Simulation summary

Q: What does DFT-PBE give for GaAlAsSb in P3m1?
A: The unit cell volume is 108.0 Å³, the number of atoms in the cell is 4 and the volume per atom is 27.01 Å³.

Q: What does vdW-DF-cx give for monoclinic Pd2SiGeSe6 in Cm, monoclinic?
A: The unit cell volume is 482.0 Å³, the number of formula units Z is 2 and the volume per atom is 24.10 Å³.